First-principles data

Li2GeWSe6 (R3) was studied in DFT (PBEsol), where its volume of the conventional unit cell (hexagonal axes) equals 655.6 Å³, its number of atoms in the cell equals 30 and its volume per atom equals 21.85 Å³.
CuRbSe (P63/mmc) was studied in DFT (PBEsol), where its unit cell volume equals 152.4 Å³ and its number of atoms in the cell equals 6.
Within r2SCAN+U, Mn3Li2F8 (P4332) is found to have a unit cell volume (Z = 4) of 636.5 Å³.
PtSbTe (P213) was studied in DFT (PBEsol), where its volume of the unit cell (Z = 4) equals 280.2 Å³.
Sn3Br8 (P21/c) was studied in r2SCAN+rVV10, where its unit cell volume (Z = 2) equals 692.5 Å³.
Within DFT (PBEsol), In2Zr4BN (P-3m1) is found to have a unit cell volume of 145.1 Å³, a number of atoms in the cell of 8 and a volume per atom of 18.13 Å³.
Within r2SCAN meta-GGA, HgCdS2 (P4/mmm) is found to have a unit cell volume of 83.07 Å³ and a number of formula units Z of 1.
Pb2Ba (P-3m1) was studied in MACE-MPA-0 (machine-learned potential), where its unit-cell volume equals 113.4 Å³ and its number of formula units Z equals 1.
Within r2SCAN meta-GGA, UAc2Sr3N6 (C2/m) is found to have a cell volume of 447.6 Å³ and a number of atoms in the cell of 24.
Ga4Ti5 (P63/mcm) was studied in r2SCAN meta-GGA, where its unit cell volume (Z = 2) equals 288.0 Å³ and its volume per atom equals 16.00 Å³.
ScAg3 (Pmmn) was studied in r2SCAN meta-GGA, where its unit cell volume equals 144.7 Å³, its number of formula units Z equals 2 and its volume per atom equals 18.09 Å³.
Pb4SeTe3 (P4/mmm) was studied in DFT (PBEsol), where its cell volume equals 256.4 Å³ and its number of atoms in the cell equals 8.
WCoMgCl7 (P2/c) was studied in r2SCAN+U+rVV10, where its unit cell volume (20 atoms) equals 526.8 Å³.
Si4GeSn3 (P2) was studied in HSE12s, where its unit cell volume equals 203.1 Å³ and its number of formula units Z equals 1.
Within DFT (PBEsol), Ni6Lu2YCa3 (Cmmm) is found to have a volume of the unit cell of 442.4 Å³ and a number of formula units Z of 2.
Within r2SCAN meta-GGA, InZnSc (P-62m) is found to have a conventional cell volume (9 atoms) of 177.3 Å³ and a volume per atom of 19.70 Å³.